## HfTe2Se (space group P21/m, No. 11)
HSE06+D3(BJ) results
calculated energy gap: 0.00 eV